Calculated properties

- GaN–amorphous Zr0.9La0.1O1.19N0.51 interface: r2SCAN with hybrid band edges (remark: a learned potential made the glass; this method failed a lab check: barrier for electrons) conduction band offset (barrier for electrons) 0.792 eV
- 1L MoS2 in contact with TiC(100): r2SCAN+rVV10 with HSE06 band edges (remark: this method failed a lab check: a barrier's change between two contacts, against spectra) Schottky barrier Φn 0.502 eV, Schottky barrier Φp 1.575 eV
- V5Si3 on c-BN(110): r2SCAN with HSE06 band edges (remark: this method failed its lab check) Schottky barrier Φn 2.95 eV, Schottky barrier Φp 2.83 eV
- YCu2 on AlGaN2(10-10): r2SCAN with HSE06 band edges (remark: this method failed its lab check) Schottky barrier Φn 1.89 eV, Schottky barrier Φp 2.29 eV